Compound, Symmetry, System, Method, Remark, Surface energy γ [J m-2]
Ni2CrWO8, P2, (010) surface, DFT-r2SCAN, may be polar, 0.61
Cu2GeTe3, Imm2, (101) surface, r2SCAN+rVV10, -, 0.45
hexagonal hafnium indium gallium carbide Hf₄InGaC₂, "P6̄m2, no. 187", (101̄0) surface, DFT-r2SCAN, -, 1.94
orthorhombic barium indium oxide Ba₄In₂O₇, "Cmcm, no. 63", "(151) surface, half a layer of Ba termination above InO₂", r2SCAN+rVV10, -, 0.77
triclinic zinc vanadium oxide Zn₂V₂O₇, "P1̄, no. 2", "(011̄) surface, O termination above 2 O", DFT-r2SCAN, -, 0.50
hexagonal titanium vanadium carbide Ti₂VC₃, "P6₃/mmc, no. 194", (101̄4) surface, DFT-PBEsol, -, 2.63
Ge3C2, Imm2, "(110) surface, 11.4 Å film", r2SCAN+SOC, doubtful: it includes the strain energy of another functional's geometry, 1.72
YNb2Al4, I4/mmm, (110) surface, DFT-r2SCAN, -, 1.82
monoclinic Sr₂GeF₈, "C2/m, no. 12", "(010) surface, 2 F termination above Sr₂GeF₄", DFT-r2SCAN, -, 0.28
orthorhombic Ta-W-Mo compound TaWMo, "Fmm2, no. 42", (010) surface, DFT-r2SCAN, -, 3.03
tetragonal manganese oxide MnO, "P4₂/mnm, no. 136", (100) surface, r2SCAN+U, -, 0.80
tetragonal titanium germanide Ti₂Ge, "I4/mcm, no. 140", "(101) surface, film 7.8 angstroms in thickness", SCAN+rVV10, doubtful: it includes the strain energy of another functional's geometry, 2.23
hexagonal potassium lithium niobium oxide KLiNb₂O₄, "P6₃/mmc, no. 194", (0001) surface, DFT-r2SCAN, may be polar, 2.18
tetragonal niobium beryllium silicide Nb₄BeSi, "P4/mcc, no. 124", (201) surface, DFT-r2SCAN, -, 2.80
tetragonal Sc-In-Ga compound ScInGa₂, "P4/mmm, no. 123", "(111) surface, ScInGa₂ termination above ScInGa₂", DFT-r2SCAN, -, 0.73
rutile RhO₂, -, (210) surface, DFT-r2SCAN, -, 1.78
tetragonal W-Mo compound W₆Mo, "I4/mmm, no. 139", "(101) surface, film 9.4 angstroms in thickness", DFT-PBEsol, -, 4.18
tetragonal sodium indium telluride NaIn₅Te₈, "I4̄m2, no. 119", (114) surface, r2SCAN+rVV10, perhaps lowered by a distortion, 0.35
pilsenite (Bi₄Te₃), -, "(101̄4) surface, half a layer of Te termination above Bi", r2SCAN+rVV10, -, 0.50
MnGa2Se4, I-4, (101) surface, DFT-r2SCAN, may be polar, 0.52
Cu2CdSnSeS3, Cm, (010) surface, r2SCAN+rVV10, -, 0.74
CaPbO3, Pnma, "(100) surface, 11.8 Å film", r2SCAN+rVV10, -, 1.31
La3RhNi2Sn3, P-62m, "(10-10) surface, 12.8 Å film", DFT-PBEsol, -, 1.23
rhombohedral Pt-Ag compound PtAg, "R3̄m, no. 166", "(101̄1) surface, film 4.8 angstroms in thickness", DFT-r2SCAN, -, 1.47